Formula  Space group  Method  Spectral reflectance R(λ) at 450 nm [%]  Spectral reflectance R(λ) at 550 nm [%]  Spectral reflectance R(λ) at 633 nm [%]  Spectral reflectance R(λ) at 650 nm [%]
Sc2SbTe  P6_3/mmc, no. 194  r2SCAN+rVV10  37  34  34  35
Hf5MoN6  C2/m, no. 12  r2SCAN meta-GGA  66  69  72  72
CaAuInAl  Amm2, no. 38  r2SCAN meta-GGA  60  55  56  56
Mg8IrSn2  Immm, no. 71  r2SCAN meta-GGA  64  64  61  61
Rh2PdZn9  P4/mmm, no. 123  r2SCAN meta-GGA  38  51  69  72
YbRh  Pm-3m  r2SCAN meta-GGA  44  50  57  59
Y2Pd6Sb3  P-62m, no. 189  r2SCAN meta-GGA  48  54  55  56
SrAl2Ge2  P-3m1, no. 164  r2SCAN meta-GGA  50  44  43  43
La4Sb2AsP  P2/m  r2SCAN+rVV10  38  31  33  33
Zr4Re2N  Fd-3m, no. 227  r2SCAN meta-GGA  54  59  60  61
Ni8Al  I4/mmm, no. 139  r2SCAN meta-GGA  62  66  65  65
Sc2Mg2Hf  I4/mmm, no. 139  r2SCAN meta-GGA  49  64  62  62